Computed values

GFN1-xTB (tight binding) predicts that Si$_2$C in Pm, monoclinic has a cell volume of 171.7 Å³ and a number of formula units Z of 4.
DFT-LDA predicts that Ga3Al2BP6 in P3m1 has a cell volume (Z = 1) of 223.8 Å³ and a volume per atom of 18.65 Å³.
GGA-PBEsol gives Hf$_5$Si$_4$N in R$\bar{3}$m, rhombohedral a cell volume (hexagonal axes) of 508.1 Å³ and a number of atoms in the cell of 30.
r²SCAN predicts that SnGe$_2$ in P$\bar{1}$, triclinic has a cell volume of 320.6 Å³ and a number of atoms in the cell of 12.
r2SCAN+rVV10 gives Cd2Br3 in P-3m1 a cell volume of 294.7 Å³ and a number of formula units Z of 2.
r2SCAN+D4 predicts that Bi$_2$O$_2$Se in I4/mmm, tetragonal has a cell volume (Z = 2) of 183.9 Å³.
HSE gives Na3AgMg4(PO4)4·4H2O in P1 a cell volume of 434.0 Å³, a number of formula units Z of 1 and a volume per atom of 10.85 Å³.
r2SCAN+rVV10 gives CsMgP in P4/nmm a cell volume (6 atoms) of 170.4 Å³ and a volume per atom of 28.40 Å³.
r2SCAN+D3(BJ) gives InSe in P$\bar{1}$, triclinic a cell volume of 107.1 Å³, a number of atoms in the cell of 4 and a volume per atom of 26.78 Å³.
GGA-PBEsol gives Co$_2$Gd$_2$Si$_5$Ge in Amm2, orthorhombic a cell volume (20 atoms) of 313.0 Å³ and a volume per atom of 15.65 Å³.
PET-OMat-S (machine-learned potential) predicts that YInSc$_2$N$_4$ in Cmmm, orthorhombic has a cell volume of 203.8 Å³ and a number of atoms in the cell of 16.
r²SCAN predicts that GaAsO4 in I-4 has a cell volume (Z = 2) of 195.2 Å³.
r²SCAN gives SrCaO$_4$H$_2$ in P$\bar{1}$, triclinic a cell volume of 200.5 Å³, a number of atoms in the cell of 16 and a volume per atom of 12.53 Å³.
GGA-PBEsol predicts that NiTaGe in P4/nmm, tetragonal has a cell volume of 83.98 Å³, a number of atoms in the cell of 6 and a volume per atom of 14.00 Å³.
GAM predicts that GaCuPdMg in F$\bar{4}$3m, cubic has a cell volume of 243.8 Å³, a number of atoms in the cell of 16 and a volume per atom of 15.24 Å³.
r²SCAN gives BaZn2GeSi in I4mm a cell volume of 209.8 Å³, a number of formula units Z of 2 and a volume per atom of 20.98 Å³.
GGA-PBEsol predicts that TiW$_2$ in I4/mmm, tetragonal has a cell volume (Z = 2) of 93.68 Å³ and a volume per atom of 15.61 Å³.
r²SCAN predicts that Pb$_3$Si$_5$ in R3m, rhombohedral has a cell volume (hexagonal axes, Z = 3) of 651.5 Å³.
SevenNet-l3i5 (machine-learned potential) predicts that Al2S3 in Imm2 has a cell volume of 223.5 Å³ and a number of formula units Z of 2.
revPBE+D3(BJ) predicts that Al$_2$SeS in P$\bar{6}$m2, hexagonal has a cell volume of 177.9 Å³ and a number of formula units Z of 2.
PET-MAD-S 1.6 (machine-learned potential) predicts that ZnMgF$_4$ in I4$_1$/amd, tetragonal has a cell volume of 243.8 Å³ and a number of formula units Z of 4.
GGA-PBEsol predicts that Al$_2$Ga$_5$InAs$_8$ in R3m, rhombohedral has a cell volume (hexagonal axes) of 1122 Å³, a number of formula units Z of 3 and a volume per atom of 23.38 Å³.
vdW-DF-cx predicts that SnZnO$_2$ in P4mm, tetragonal has a cell volume of 65.47 Å³ and a number of atoms in the cell of 4.
r2SCANh gives GaFe$_3$Li$_4$O$_8$ in R$\bar{3}$m, rhombohedral a cell volume (hexagonal axes, Z = 3) of 429.6 Å³.
r²SCAN predicts that MoWV$_3$ in C2/m, monoclinic has a cell volume (20 atoms) of 283.4 Å³.
r2SCAN+U predicts that MoV$_2$O$_5$ in C2/c, monoclinic has a cell volume (Z = 4) of 340.2 Å³.
r²SCAN predicts that Hf$_3$GaN$_5$ in Cmcm, orthorhombic has a cell volume (36 atoms) of 408.6 Å³.
r²SCAN predicts that Mo$_2$Ta$_2$C$_3$ in R$\bar{3}$m, rhombohedral has a cell volume (hexagonal axes, 21 atoms) of 247.8 Å³.
optPBE-vdW gives Sn$_3$Si$_2$ in R$\bar{3}$m, rhombohedral a cell volume (hexagonal axes) of 897.8 Å³, a number of atoms in the cell of 30 and a volume per atom of 29.93 Å³.
r2SCAN+rVV10 predicts that Rh$_2$SiSe$_5$ in C2/m, monoclinic has a cell volume of 674.2 Å³ and a number of formula units Z of 4.
r²SCAN gives Co$_2$YB$_2$ in I4/mmm, tetragonal a cell volume of 117.6 Å³, a number of atoms in the cell of 10 and a volume per atom of 11.76 Å³.
mBEEF predicts that AlIn$_2$BP$_4$ in Amm2, orthorhombic has a cell volume (16 atoms) of 326.2 Å³ and a volume per atom of 20.39 Å³.